arsenic(III) oxychloride (P4/nmm, #129) | G0W0@r²SCAN | quasi-particle gap from single-shot GW: 2.85 eV
indium tribromide (C2/m, #12), gap: G0W0, wavelength: 230, thickness: 500 | derived from G0W0@r²SCAN | quasi-particle gap from single-shot GW: 4.61 eV
NaSnTeI (Pmm2, #25), gap: G0W0, wavelength: 1064, thickness: 500 | derived from G0W0@r²SCAN | quasi-particle gap from single-shot GW: 0.70 eV
dilead trioxide (Pmn2_1, #31) | G0W0@r²SCAN | quasi-particle gap from single-shot GW: 2.04 eV